Calculated properties

CaIrZn in Imma / r2SCAN meta-GGA / elastic constant (C44) 50.2 GPa / elastic constant (C55) 62.9 GPa / elastic constant (C66) 34.3 GPa
magnesium metaphosphate in C2/c / r2SCAN meta-GGA / elastic constant (C46) -11.0 GPa
Sr3InO in C2/c / r²SCAN+rVV10 / elastic constant (C44) 14.9 GPa / elastic constant (C55) 7.8 GPa / elastic constant (C66) 13.5 GPa / elastic constant (C15) 4.6 GPa / elastic constant (C25) 2.7 GPa / elastic constant (C35) -7.8 GPa
MgMnPt6 in P4/mmm / r2SCAN meta-GGA / elastic constant (C11) 302 GPa / elastic constant (C12) 174 GPa / elastic constant (C13) 172 GPa / elastic constant (C33) 301 GPa / elastic constant (C44) 111 GPa / elastic constant (C66) 114 GPa